Calculated properties

Calculations on Ga₅PdU [P4/mmm] with r2SCAN yield a cell volume V of 128.6 Å³ and a number of atoms in the cell of 7.
Calculations on Al₂Pd₅La [I4/mmm] with PBEsol yield a unit cell volume of 257.8 Å³ and a number of atoms in the cell of 16.
With r2SCAN-L, we obtain for Hg₃Se₂Te [P3m1] a unit-cell volume of 389.7 Å³ and a number of formula units Z of 2.
With LDA, we obtain for Zn2PCl [P3m1] a volume of the conventional unit cell of 83.86 Å³ and a number of atoms in the cell of 4.
With r2SCAN, we obtain for In₃Ag [P4/mmm] a unit-cell volume (4 atoms) of 92.92 Å³.
With PBEsol, we obtain for GaAg₆Mg₅ [Immm] a cell volume of 416.6 Å³ and a number of atoms in the cell of 24.
Calculations on fluorite-type PtAl2 [Fm-3m] with HISS yield a cell volume V of 204.7 Å³ and a number of formula units Z of 4.
Calculations on CaZrTeO6 [P312] with r2SCAN yield a volume of the unit cell of 123.4 Å³ and a number of formula units Z of 1.
With HSE06+D3, we obtain for InSb3Se2Te4 [Pm] a unit cell volume (Z = 1) of 304.1 Å³.
With PBE, we obtain for ZrBe [C2/m] a volume of the conventional unit cell of 195.5 Å³ and a number of formula units Z of 6.
Calculations on chalcopyrite GaCuS₂ with MS-B86bl yield a volume of the conventional unit cell of 303.1 Å³ and a number of atoms in the cell of 16.
With r2SCAN, we obtain for BaY2S4 [Pnma] a unit-cell volume of 723.2 Å³, a number of atoms in the cell of 28 and a volume per atom of 25.83 Å³.
Calculations on CdEr₂S₄ spinel with PBE yield a conventional cell volume of 1412 Å³ and a number of formula units Z of 8.
Calculations on PbSnSSe [P3m1] with PET-OMat-S (machine-learned potential) yield a unit cell volume of 115.7 Å³, a number of formula units Z of 1 and a volume per atom of 28.94 Å³.
With PBE0, we obtain for CsWO3F [Cm] a cell volume of 203.2 Å³ and a number of formula units Z of 2.
With r2SCAN+D4, we obtain for PtCu₂Br₆ [R3̄] a volume of the unit cell (hexagonal axes, Z = 3) of 680.7 Å³.